DFT results

Experiment gives CdTe (F-43m) a cohesive energy of 2.2 eV per atom. Experiment gives CdTe (ZnS type, F-43m) a formation enthalpy of -24.33 kcal/mol (298 K). Experiment gives CdTe (zincblende, F-43m) a density of 5.87 g/cm³. r2SCAN+rVV10 predicts that CdTe (cadmium telluride) in Pbca has a convex hull distance ΔE_hull of 53 meV per atom, a cohesive energy Ec of 2.38 eV atom⁻¹, a D_calc of 5.70 g cm⁻³ and a heat of formation with spin-orbit effects included of -0.456 eV atom⁻¹.

As measured, TiF4 (Pnma) has a cohesive energy of 5.06 eV per atom (heats of formation) and a density of 2.798 g/cm³ (293.7 K). r2SCAN+rVV10 gives TiF4 (titanium tetrafluoride) in C2/c a convex hull distance ΔE_hull of 30 meV per atom, a cohesive energy Ec of 5.32 eV atom⁻¹ and a D_calc of 3.20 g cm⁻³.

r2SCAN+rVV10 gives Rb3PaTe4 in Cmmm a convex hull distance ΔE_hull of 15 meV per atom, a cohesive energy Ec of 3.61 eV atom⁻¹, a D_calc of 4.94 g cm⁻³ and a heat of formation with spin-orbit effects included of -1.199 eV atom⁻¹.

r2SCAN+rVV10 predicts that Ba(SH)2 in P-3m1 has a convex hull distance ΔE_hull of 71 meV per atom, a cohesive energy Ec of 3.67 eV atom⁻¹ and a D_calc of 2.75 g cm⁻³.

r2SCAN+rVV10 predicts that NpSrK2Se4 in P2/m has a convex hull distance ΔE_hull of 9 meV per atom, a cohesive energy Ec of 4.25 eV atom⁻¹, a D_calc of 4.86 g cm⁻³ and a heat of formation with spin-orbit effects included of -1.809 eV atom⁻¹.

r2SCAN predicts that Nb2Pr2O7Cl2 in C2/m (remark: 4f levels left out) has a convex hull distance ΔE_hull of 0.0 meV per atom and a D_calc of 5.57 g cm⁻³.

r2SCAN+rVV10 gives In2BaTe4 in P4/nbm a convex hull distance ΔE_hull of 0.0 meV per atom, a cohesive energy Ec of 3.46 eV atom⁻¹, a D_calc of 5.56 g cm⁻³ and a heat of formation with spin-orbit effects included of -0.953 eV atom⁻¹.

r2SCAN predicts that RuLi3O4 in P2/c has a convex hull distance ΔE_hull of 0.0 meV per atom, a cohesive energy Ec of 4.61 eV atom⁻¹ and a D_calc of 4.35 g cm⁻³.

r2SCAN+U predicts that FeCu2F9 in P-3m1 has a convex hull distance ΔE_hull of 26 meV per atom and a D_calc of 3.67 g cm⁻³.

Experimentally, Sr3B2N4 (α, cubic, Im-3m) has a density of 3.8 g/cm³ (calculated from X-ray cell). r2SCAN predicts that Sr3B2N4 in Pm-3m has a convex hull distance ΔE_hull of 7 meV per atom, a cohesive energy Ec of 5.38 eV atom⁻¹ and a D_calc of 3.81 g cm⁻³.

r2SCAN+U gives PuBaBr6 in R-3 a convex hull distance ΔE_hull of 35 meV per atom and a D_calc of 4.62 g cm⁻³.

r2SCAN+rVV10 predicts that C13H8BrNO3S in P-1 has a convex hull distance ΔE_hull of 414 meV per atom, a cohesive energy Ec of 5.10 eV atom⁻¹ and a D_calc of 1.87 g cm⁻³.